At the r2SCAN+rVV10 level, La3PSe2 (space group C2/c, no. 15) shows a states at the Fermi level of 0.41 per eV per atom.
At the r2SCAN level, intermetallic La2Ir2Al (space group Cmce, no. 64) shows a states at the Fermi level of 0.79 per eV per atom.